[r2SCAN + spin-orbit coupling] Ca4Al6O12S in I-43m, electrons: peak relaxation-time-normalized power factor at 300 K = 2.8 ×10¹⁰ W/(m K² s), peak relaxation-time-normalized power factor at 600 K = 7.7 ×10¹⁰ W/(m K² s), peak relaxation-time-normalized power factor at 900 K = 14 ×10¹⁰ W/(m K² s)
[HSE06 + spin-orbit coupling] BaLaAgO₃ in P2₁/m, No. 11, n-type carriers: peak thermoelectric power factor per relaxation time at 300 K for a thermopower magnitude of 100 μV/K or more = 7.1 ×10¹⁰ W/(m K² s)
[r2SCAN + spin-orbit coupling] CuInSeS in Cc, electrons (remark: The undoped crystal's own electrons and holes change the coefficient by 10 μV/K or more up to 10¹⁸ per cm³ at 600 K and up to 10¹⁹ at 900 K, and the second set's often at heavier doping and lower temperature too. Those values hang on the gap, and on giving electrons and holes the same relaxation time. r2SCAN usually makes a gap too narrow. HSE06 gives these bands a gap of 1.00 eV): peak thermoelectric power factor per relaxation time at 900 K for a thermopower magnitude of 100 μV/K or more = 5.1 ×10¹⁰ W/(m K² s)
[HSE06 + spin-orbit coupling] BaAlH₅ in Pna2₁, No. 33, n-type carriers: peak relaxation-time-normalized power factor at 300 K = 26 ×10¹⁰ W/(m K² s), peak relaxation-time-normalized power factor at 600 K = 51 ×10¹⁰ W/(m K² s), peak relaxation-time-normalized power factor at 900 K = 64 ×10¹⁰ W/(m K² s)
[HSE06 + spin-orbit coupling] kesterite-type Cu₂MgSnSe₄, n-type carriers: peak thermoelectric power factor per relaxation time at 300 K for a thermopower magnitude of 100 μV/K or more = 1.4 ×10¹⁰ W/(m K² s), peak thermoelectric power factor per relaxation time at 600 K for a thermopower magnitude of 100 μV/K or more = 9.0 ×10¹⁰ W/(m K² s)
[HSE06 + spin-orbit coupling] InPSeS3 in P1, electrons: peak relaxation-time-normalized power factor at 300 K = 10 ×10¹⁰ W/(m K² s), peak relaxation-time-normalized power factor at 600 K = 29 ×10¹⁰ W/(m K² s), peak relaxation-time-normalized power factor at 900 K = 41 ×10¹⁰ W/(m K² s)
[HSE06 + spin-orbit coupling] InAsSe₃ in C2/m, No. 12, n-type carriers: peak relaxation-time-normalized power factor at 300 K = 6.6 ×10¹⁰ W/(m K² s), peak relaxation-time-normalized power factor at 600 K = 18 ×10¹⁰ W/(m K² s), peak relaxation-time-normalized power factor at 900 K = 30 ×10¹⁰ W/(m K² s)
[r2SCAN + spin-orbit coupling] Ga7AlSb8 in F-43m, holes (remark: The undoped crystal's own electrons and holes change the coefficient by 10 μV/K or more up to 10¹⁸ per cm³ at 600 K and up to 10¹⁹ at 900 K, and the second set's often at heavier doping and lower temperature too. Those values, of which some even have their sign reversed, hang on the gap, and on giving electrons and holes the same relaxation time. r2SCAN usually makes a gap too narrow. HSE06 gives these bands a gap of 0.76 eV): peak thermoelectric power factor per relaxation time at 300 K for a thermopower magnitude of 100 μV/K or more = 4.2 ×10¹⁰ W/(m K² s), peak thermoelectric power factor per relaxation time at 600 K for a thermopower magnitude of 100 μV/K or more = 14 ×10¹⁰ W/(m K² s), peak thermoelectric power factor per relaxation time at 900 K for a thermopower magnitude of 100 μV/K or more = 33 ×10¹⁰ W/(m K² s)